* hexagonal NiAs (10-10)/cubic Nb3Pt (110) interface: r2SCAN+rVV10 work of separation 3.60 J/m², shortest distance across 2.56 Å, contact potential 0.991 eV
* tetragonal PrOBr (001)/rocksaline MgMoN2 (10-12) interface: r2SCAN+rVV10 work of separation 0.65 J/m², shortest distance across 2.45 Å, interface dipole 0.10 eV
* anti-ThCr2Si2-type Gd2BiO2 (001)/defect chalcopyrite ZnAl2Te4 (100) interface: r2SCAN+rVV10 (remark: this method failed a lab check: work of separation) work of separation 1.58 J/m²
* tetragonal Zr9S2 (101)/rhombohedral ZnSnF6 (01-12) interface: r2SCAN+rVV10 (remark: this method failed a lab check: work of separation) work of separation 4.07 J/m²
* orthorhombic Ir3Si4 (100)/hexagonal Mg (0001) interface: r2SCAN+rVV10 work of separation 2.17 J/m², shortest distance across 2.61 Å, contact potential 0.832 eV
* Fm-3m MgSe(100) on Pca21 Bi2MoO6(100): r2SCAN+rVV10 work of separation 1.10 J/m², shortest distance across 1.96 Å, interface dipole -0.513 eV
* P-3m1 Sb2Te(0001) on P-3m1 Ge2Sb2Te5(0001): r2SCAN+rVV10 (remark: this method failed a lab check: work of separation) work of separation 0.39 J/m²
* Fd-3m LaPt2(110) on R-3m SrCN2(01-12): r2SCAN+rVV10 (remark: this method failed a lab check: work of separation) work of separation 1.08 J/m²
* rock-salt MgO (100)/orthorhombic SrHfO3 (010) interface: r2SCAN+rVV10 work of separation 2.01 J/m², shortest distance across 2.11 Å, interface dipole -0.440 eV
* trigonal PtSe2 (0001)/cubic CeO2 (111) interface: r2SCAN+rVV10 (remark: this method failed a lab check: work of separation) work of separation 0.56 J/m²
* cubic TiC (100)/tetragonal ZnP2 (001) interface: r2SCAN+rVV10 (remark: this method failed a lab check: work of separation) work of separation 1.29 J/m²
* P63/mmc Mg(0001) on P63/mmc MnBi(10-11): r2SCAN+rVV10 work of separation 1.21 J/m², shortest distance across 2.75 Å, contact potential 0.341 eV
* cubic BaMoO3 (100)/cubic KMgF3 (100) interface, coincidence cell 2: r2SCAN+rVV10 (remark: this method failed a lab check: work of separation) work of separation 0.765 J/m²
* β-PbF2 (111)/cubic BeS (111)B interface, coincidence cell 2: r2SCAN+rVV10 work of separation 1.22 J/m², shortest distance across 1.56 Å, interface dipole -1.21 eV
* Im-3m Ta(110) on R-3c IrF3(01-12), fit 4: r2SCAN+rVV10 (remark: this method failed a lab check: work of separation) work of separation 3.50 J/m²
* fcc Ag (111)/fcc Cu (111) interface, coincidence cell 2: r2SCAN+rVV10 work of separation 2.62 J/m², shortest distance across 2.50 Å, contact potential -0.358 eV
* monoclinic LaTaO4 (100)/cubic GaAs (110) interface: r2SCAN+rVV10 work of separation 0.80 J/m², shortest distance across 2.01 Å, interface dipole -1.64 eV
* Mn5Si3-type Y5Si3 (10-10)/body-centered tetragonal In (101) interface, coincidence cell 3: r2SCAN+rVV10 work of separation 2.17 J/m², shortest distance across 2.69 Å, contact potential -0.913 eV
* hexagonal MoS2 (0001)/rhombohedral ZnPdF6 (0001) interface, coincidence cell 2: r2SCAN+rVV10 work of separation 0.412 J/m², shortest distance across 2.90 Å, interface dipole -2.56 eV
* P63mc GaN(10-10) on P-31m SrSb2O6(11-20), fit 3: r2SCAN+rVV10 work of separation 2.20 J/m², shortest distance across 1.85 Å, interface dipole -0.219 eV
* MAX-phase Ti2GaN (10-10)/cubic TiPtSn (110) interface: r2SCAN+rVV10 (remark: this method failed a lab check: work of separation) work of separation 1.97 J/m²
* CuAu (101) on top of KCl (001): r2SCAN+rVV10 (remark: this method failed a lab check: a work of adhesion's change between two substrates) work of separation 0.45 J/m², work of adhesion (at most twice the metal's surface energy) 0.45 J/m², contact angle 133 degrees
* chalcopyrite MgGeP2 (110)/tetragonal AgGaSe2 (110) interface: r2SCAN+rVV10 work of separation 1.41 J/m², shortest distance across 2.32 Å, interface dipole -0.21 eV
* rhombohedral Sb2Te2Se (0001)/cubic LaAlO3 (110) interface: r2SCAN+rVV10 work of separation 0.375 J/m², shortest distance across 3.20 Å, interface dipole -0.188 eV